Computed values

Formula, Symmetry, Theory, Hull distance [meV per atom], E_coh per atom [eV per atom], DOS at E_F [per eV per atom], γ_bare [mJ/(mol K²)], Crystal density [g cm⁻³], Energy of formation including the spin-orbit interaction [eV per atom]
Ir1 Rh1 Ti1 Zn1, "F4̄3m, no. 216", r2SCAN, 0.0, 5.51, 0.09, 0.88, 12.16, -0.824